Computed values

## Sr6As2PI3 in C2/m, monoclinic
r2SCAN+rVV10 results
computed minimum direct band gap with spin-orbit coupling: 1.85 eV

## CsSbS2 in P2_1/c, monoclinic
r2SCAN+rVV10 results
computed minimum direct band gap with spin-orbit coupling: 2.30 eV

## Cs2SiTe2Se in C2/m, monoclinic
r2SCAN+rVV10 results
computed minimum direct band gap with spin-orbit coupling: 1.93 eV

## Ba2HfTiO6 in Fm-3m
DFT-r2SCAN results
computed minimum direct band gap with spin-orbit coupling: 2.87 eV

## TlAg3S2 in Pbcn
DFT-r2SCAN results
computed minimum direct band gap with spin-orbit coupling: 0.92 eV

## C16H10HgN4O2 in P-1
r2SCAN+rVV10 results
computed minimum direct band gap with spin-orbit coupling: 2.01 eV

## Ac4O4Se3 in Amm2, orthorhombic
DFT-r2SCAN results
computed minimum direct band gap with spin-orbit coupling: 1.88 eV